With r2SCAN+rVV10 shifted to the HSE06 gap, we obtain for Tl₂Sc₂ZrSe₆ (C2/m, monoclinic) a calculated optical absorption onset relative to E_g of 0.84 eV, an energy at which direct absorption first reaches 10 per micrometre of 2.49 eV, a coefficient of direct absorption for 589 nm light of 0.38 per μm and a maximum theoretical PV efficiency for a 0.5-micrometer-thick absorber (direct absorption only) of 10.9 %.
Calculations on TiMo(PO₄)₃ (R3c, rhombohedral) with r2SCAN+U shifted to the HSE06 gap yield a calculated optical absorption onset relative to E_g of 0.11 eV, an energy at which direct absorption first reaches 10 per micrometre of 3.17 eV, a coefficient of direct absorption for 589 nm light of 0.00 per μm and a maximum theoretical PV efficiency for a 0.5-micrometer-thick absorber (direct absorption only) of 8.4 %.
With r2SCAN shifted to the HSE06 gap + spin-orbit coupling, we obtain for PaOSCl (R3m, rhombohedral) a calculated optical absorption onset relative to E_g of 0.26 eV, an energy at which direct absorption first reaches 10 per micrometre of 2.92 eV, a coefficient of direct absorption for 589 nm light of 0.00 per μm and a maximum theoretical PV efficiency for a 0.5-micrometer-thick absorber (direct absorption only) of 6.9 %.
Calculations on Mg2In2S5 (P-3m1) with r2SCAN+rVV10 shifted to the HSE06 gap yield a calculated optical absorption onset relative to E_g of 0.33 eV, an energy at which direct absorption first reaches 10 per micrometre of 3.71 eV, a coefficient of direct absorption for 589 nm light of 0.00 per μm and a maximum theoretical PV efficiency for a 0.5-micrometer-thick absorber (direct absorption only) of 13.4 %.
With r2SCAN shifted to the HSE06 gap, we obtain for K₂VPN₄ (I-4, tetragonal) a calculated optical absorption onset relative to E_g of 0.21 eV, an energy at which direct absorption first reaches 10 per micrometre of 2.88 eV, a coefficient of direct absorption for 589 nm light of 0.00 per μm and a maximum theoretical PV efficiency for a 0.5-micrometer-thick absorber (direct absorption only) of 8.0 %.
Calculations on YAgSnTe₃ (Cmcm, orthorhombic) with r2SCAN+rVV10 shifted to the HSE06 gap yield a calculated optical absorption onset relative to E_g of 0.96 eV, an energy at which direct absorption first reaches 10 per micrometre of 1.90 eV, a coefficient of direct absorption for 589 nm light of 20 per μm and a maximum theoretical PV efficiency for a 0.5-micrometer-thick absorber (direct absorption only) of 9.0 %.
With r2SCAN shifted to the HSE06 gap, we obtain for YScIrO₆ (P-31c, trigonal) a calculated optical absorption onset relative to E_g of 0.25 eV, an energy at which direct absorption first reaches 10 per micrometre of 2.19 eV, a coefficient of direct absorption for 589 nm light of 4.7 per μm and a maximum theoretical PV efficiency for a 0.5-micrometer-thick absorber (direct absorption only) of 21.4 %.
With r2SCAN+rVV10 shifted to the HSE06 gap, we obtain for LiBaHoTe3 (Cmcm) (remark: 4f levels left out) a calculated optical absorption onset relative to E_g of 0.65 eV, an energy at which direct absorption first reaches 10 per micrometre of 3.05 eV, a coefficient of direct absorption for 589 nm light of 0.095 per μm and a maximum theoretical PV efficiency for a 0.5-micrometer-thick absorber (direct absorption only) of 12.8 %.
With r2SCAN+U+rVV10 shifted to the HSE06 gap, we obtain for NaTi2I6 (C2) a calculated optical absorption onset relative to E_g of 0.10 eV, an energy at which direct absorption first reaches 10 per micrometre of 1.14 eV, a coefficient of direct absorption for 589 nm light of 2.8 per μm and a maximum theoretical PV efficiency for a 0.5-micrometer-thick absorber (direct absorption only) of 22.4 %.
Calculations on Y3Ag3ZrSe8 (R-3m) with r2SCAN+rVV10 shifted to the HSE06 gap yield a calculated optical absorption onset relative to E_g of 0.33 eV, an energy at which direct absorption first reaches 10 per micrometre of 2.58 eV, a coefficient of direct absorption for 589 nm light of 0.12 per μm and a maximum theoretical PV efficiency for a 0.5-micrometer-thick absorber (direct absorption only) of 15.4 %.